TiHTeI [R3m] by r2SCAN+rVV10 shifted to the HSE06 gap → refractive index at 589 nm (across c) 5.00, refractive index at 589 nm (along c) 3.79
Sr8AsP3Cl4 [R-3m] by r2SCAN+rVV10 shifted to the HSE06 gap → refractive index at 589 nm (across c) 2.63, refractive index at 589 nm (along c) 2.48
tetragonal Cs3SrAg2(SCN)7 [I-42m] by r2SCAN shifted to the HSE06 gap → refractive index at 589 nm (across c) 1.94, refractive index at 589 nm (along c) 1.79
tetragonal Na2Pa2O5Cl2 [I4/mmm] by r2SCAN shifted to the HSE06 gap + SOC → refractive index at 589 nm (across c) 1.84, refractive index at 589 nm (along c) 1.82
rhombohedral CdTi(SO4)3 [R3c] by r2SCAN shifted to the HSE06 gap → refractive index at 589 nm (across c) 1.79, refractive index at 589 nm (along c) 1.81
orthorhombic CsSiF5 [Imm2] by r2SCAN shifted to the HSE06 gap → refractive index at 589 nm (along a) 1.33, refractive index at 589 nm (along b) 1.32, refractive index at 589 nm (along c) 1.32
TlBaPaS4 [I4mm] by r2SCAN+rVV10 shifted to the HSE06 gap → refractive index at 589 nm (across c) 2.65, refractive index at 589 nm (along c) 2.75
tetragonal LiHgVO4 [P-421m] by r2SCAN+rVV10 shifted to the HSE06 gap → refractive index at 589 nm (across c) 2.12, refractive index at 589 nm (along c) 2.04